DFT results

r²SCAN gives Sr2Pt2Sn (space group Immm) a Pt 5d orbital occupancy per atom of 9.3, a centre of gravity of the occupied Pt 5d states with respect to the Fermi energy of -2.98 eV, a Sn 5s orbital occupancy per atom of 1.6, a centre of gravity of the occupied Sn 5s states with respect to the Fermi energy of -7.48 eV, a Sn 5p orbital occupancy per atom of 3.4 and a centre of gravity of the occupied Sn 5p states with respect to the Fermi energy of -2.57 eV.

r²SCAN gives intermetallic CaNi2In (space group #51) a Ni 3d orbital occupancy per atom of 8.9, a centre of gravity of the occupied Ni 3d states with respect to the Fermi energy of -1.66 eV, an In 5s orbital occupancy per atom of 1.4, a centre of gravity of the occupied In 5s states with respect to the Fermi energy of -5.82 eV, an In 5p orbital occupancy per atom of 2.6 and a centre of gravity of the occupied In 5p states with respect to the Fermi energy of -2.48 eV.